First-principles data

Task: estimate the r²SCAN result for rhombohedral Ti3V3Pt2 in R32, rhombohedral.
Answer: N_3d(E_F) of Ti in states/(eV·Ti atom) 0.58, N_3d(E_F) of V in states/(eV·V atom) 0.90 and N_5d(E_F) of Pt in states/(eV·Pt atom) 0.20

Q: What does r2SCAN+rVV10 give for Sn (100) deposited on Si3N4 (10−10) (β-silicon nitride structure) (remark: this method failed its lab check)?
A: The ideal work of separation is 1.54 J/m^2, the adhesion energy W_ad (capped at twice the metal's surface energy) is 1.19 J/m^2 and the angle of contact is 0 °.

Task: estimate the r²SCAN result for hexagonal Cs3B6H12Se4Br in P63mc, hexagonal.
Answer: per-axis rms displacement of Cs atoms from equilibrium at 0 K 0.054 angstrom, per-axis rms displacement of B atoms from equilibrium at 0 K 0.073 angstrom, per-axis rms displacement of H atoms from equilibrium at 0 K 0.148 angstrom, per-axis rms displacement of Se atoms from equilibrium at 0 K 0.051 angstrom and per-axis rms displacement of Br atoms from equilibrium at 0 K 0.059 angstrom

Q: What does r²SCAN give for hexagonal YCo2 in P6/mmm, hexagonal?
A: The 4d-projected electron count per Y site in the occupied bands is 2.2, the DOS-weighted average of E − E_F over occupied Y 4d states is -2.31 eV, the 3d-projected electron count per Co site in the occupied bands is 7.8 and the DOS-weighted average of E − E_F over occupied Co 3d states is -2.39 eV.

Task: estimate the HSE06 result for orthorhombic Ca2LaMn3O9 in Pnma, orthorhombic.
Answer: computed bandgap E_g for a single spin orientation 4.10 eV

Task: estimate the r²SCAN result for monoclinic CaNiCu in Cm, monoclinic.
Answer: N_3d(E_F) of Ca in states/(eV·Ca atom) 0.27, N_3d(E_F) of Ni in states/(eV·Ni atom) 0.64 and N_3d(E_F) of Cu in states/(eV·Cu atom) 0.082

Q: What does r2SCAN+rVV10 give for cubic Hf3Ni3Sb4 in I-43d, cubic?
A: The shear modulus of elasticity is 75 GPa and the E is 190 GPa.

Task: estimate the r²SCAN result for orthorhombic TaPt2 in Cmcm, orthorhombic.
Answer: EFG V_zz (Ta) -8.23 ×10²¹ V/m², η_Q(Ta) 0.00, absolute value of eQV_zz/h at the tantalum nucleus 631 MHz and max. NQR freq. (Ta) 135 MHz